First-principles data

ordered Ta₀.₅Nb₀.₅As (No. 7) was studied in DFT-r2SCAN, where its mean linear thermal expansivity at room temperature equals 6.182 10⁻⁶/K, its macroscopic Grüneisen parameter at room temperature equals 1.516, its Cp(300 K) equals 46.48 J/(mol K) and its entropy at 298.15 K equals 57.88 J/(mol K).